Calculated properties

According to r2SCAN meta-GGA, intermetallic Sc5Mg4Ti (P4/mmm, No. 123) has an imaginary part of the dielectric constant due to interband transitions at 3 eV of 9.7 and an imaginary part of the dielectric constant due to interband transitions at 5 eV of 6.1.
At the r2SCAN meta-GGA level, intermetallic TaIr2Cu (I4/mmm, No. 139) shows an imaginary part of the dielectric constant due to interband transitions at 0.5 eV of 56, an imaginary part of the dielectric constant due to interband transitions at 0.75 eV of 36, an imaginary part of the dielectric constant due to interband transitions at 1 eV of 29, an imaginary part of the dielectric constant due to interband transitions at 1.25 eV of 28, an imaginary part of the dielectric constant due to interband transitions at 1.5 eV of 24 and an imaginary part of the dielectric constant due to interband transitions at 2 eV of 15.
At the r2SCAN meta-GGA level, intermetallic LaMgAg2 (Amm2, No. 38) shows an imaginary part of the dielectric constant due to interband transitions at 0.5 eV of 68, an imaginary part of the dielectric constant due to interband transitions at 0.75 eV of 45, an imaginary part of the dielectric constant due to interband transitions at 1 eV of 35, an imaginary part of the dielectric constant due to interband transitions at 1.25 eV of 32, an imaginary part of the dielectric constant due to interband transitions at 1.5 eV of 21 and an imaginary part of the dielectric constant due to interband transitions at 2 eV of 12.
According to r2SCAN meta-GGA, Mo2Cr (P-3m1) has an imaginary part of the dielectric constant due to interband transitions at 0.5 eV of 17, an imaginary part of the dielectric constant due to interband transitions at 0.75 eV of 15, an imaginary part of the dielectric constant due to interband transitions at 1 eV of 33, an imaginary part of the dielectric constant due to interband transitions at 1.25 eV of 49, an imaginary part of the dielectric constant due to interband transitions at 1.5 eV of 48 and an imaginary part of the dielectric constant due to interband transitions at 2 eV of 45.
According to r2SCAN meta-GGA, intermetallic SrIrPdGa2 (P4/nmm, No. 129) has an imaginary part of the dielectric constant due to interband transitions at 0.5 eV of 65, an imaginary part of the dielectric constant due to interband transitions at 0.75 eV of 54, an imaginary part of the dielectric constant due to interband transitions at 1 eV of 27, an imaginary part of the dielectric constant due to interband transitions at 1.25 eV of 25, an imaginary part of the dielectric constant due to interband transitions at 1.5 eV of 25 and an imaginary part of the dielectric constant due to interband transitions at 2 eV of 18.
According to r2SCAN+rVV10, gallium bismuth arsenide (Ga4BiAs3) (Amm2, No. 38) has an imaginary part of the dielectric constant due to interband transitions at 3 eV of 12 and an imaginary part of the dielectric constant due to interband transitions at 5 eV of 12.
At the r2SCAN+U+rVV10 level, rubidium manganese iodide (Rb2MnI6) (Fm-3m, No. 225) shows an imaginary part of the dielectric constant due to interband transitions at 3 eV of 0.87 and an imaginary part of the dielectric constant due to interband transitions at 5 eV of 0.74.
At the r2SCAN meta-GGA level, gold tin phosphide (AuSn5P4) (I4/mmm, No. 139) shows an imaginary part of the dielectric constant due to interband transitions at 3 eV of 18 and an imaginary part of the dielectric constant due to interband transitions at 5 eV of 4.1.
According to r2SCAN meta-GGA, intermetallic ScNiRhIn (F-43m, No. 216) has an imaginary part of the dielectric constant due to interband transitions at 0.5 eV of 29, an imaginary part of the dielectric constant due to interband transitions at 0.75 eV of 23, an imaginary part of the dielectric constant due to interband transitions at 1 eV of 20, an imaginary part of the dielectric constant due to interband transitions at 1.25 eV of 19, an imaginary part of the dielectric constant due to interband transitions at 1.5 eV of 21 and an imaginary part of the dielectric constant due to interband transitions at 2 eV of 14.
At the r2SCAN meta-GGA level, zirconium rhodium antimonide (Zr6RhSb2) (P-62m, No. 189) shows an imaginary part of the dielectric constant due to interband transitions at 0.5 eV of 48, an imaginary part of the dielectric constant due to interband transitions at 0.75 eV of 37, an imaginary part of the dielectric constant due to interband transitions at 1 eV of 30, an imaginary part of the dielectric constant due to interband transitions at 1.25 eV of 34, an imaginary part of the dielectric constant due to interband transitions at 1.5 eV of 34 and an imaginary part of the dielectric constant due to interband transitions at 2 eV of 21.
At the r2SCAN meta-GGA level, intermetallic YZr2Ga9 (P4/mmm, No. 123) shows an imaginary part of the dielectric constant due to interband transitions at 0.5 eV of 125, an imaginary part of the dielectric constant due to interband transitions at 0.75 eV of 48, an imaginary part of the dielectric constant due to interband transitions at 1 eV of 28, an imaginary part of the dielectric constant due to interband transitions at 1.25 eV of 24, an imaginary part of the dielectric constant due to interband transitions at 1.5 eV of 22 and an imaginary part of the dielectric constant due to interband transitions at 2 eV of 24.
According to r2SCAN meta-GGA, intermetallic Fe2RhAu (I4/mmm, No. 139) has an imaginary part of the dielectric constant due to interband transitions at 3 eV of 16 and an imaginary part of the dielectric constant due to interband transitions at 5 eV of 5.4.